{"formula": "B6P", "sg": "R-3m", "xc": "vdW-DF2", "volume of the unit cell (hexagonal axes) [Å³]": 375.9, "number of formula units Z": 6, "volume per atom [Å³]": 8.950}
{"formula": "AlBSb2", "sg": "C2/m", "xc": "rev-vdW-DF2", "unit cell volume (16 atoms) [Å³]": 379.8, "volume per atom [Å³]": 23.74}
{"formula": "Sc2Ir3Pb2", "sg": "R3m", "xc": "PBEsol", "cell volume (hexagonal axes, 21 atoms) [Å³]": 396.6}
{"formula": "WGe2", "sg": "I4/mmm", "xc": "r2SCAN", "conventional cell volume [Å³]": 90.30, "number of atoms in the cell": 6}
{"formula": "Ag7Au2", "sg": "P-31m", "xc": "r2SCAN", "unit cell volume [Å³]": 155.9, "number of formula units Z": 1}
{"formula": "Hf2RuAu", "sg": "Fm-3m", "xc": "PBEsol", "conventional cell volume [Å³]": 285.0, "number of atoms in the cell": 16, "volume per atom [Å³]": 17.81}
{"formula": "AuCuIn2O4", "sg": "P-6m2", "xc": "LAK", "volume of the unit cell (Z = 1) [Å³]": 118.8}
{"formula": "SrV2PdSe8", "sg": "P-3", "xc": "r2SCAN", "cell volume (Z = 1) [Å³]": 301.7, "volume per atom [Å³]": 25.14}
{"formula": "VCu2", "sg": "Cmcm", "xc": "HSE06", "cell volume [Å³]": 147.5, "number of formula units Z": 4, "volume per atom [Å³]": 12.29}
{"formula": "Sr3Y2Si3", "sg": "Pbam", "xc": "r2SCAN", "unit cell volume (16 atoms) [Å³]": 489.1}
{"formula": "Ge3Sn2Se2Te3", "sg": "C2/m", "xc": "HSE06", "volume of the conventional unit cell [Å³]": 540.9, "number of formula units Z": 2, "volume per atom [Å³]": 27.04}
{"formula": "Ga4PSb3", "sg": "P-43m", "xc": "rSCAN", "remark": "doubtful: the cell isn't fully relaxed", "volume of the conventional unit cell [Å³]": 211.9, "number of formula units Z": 1}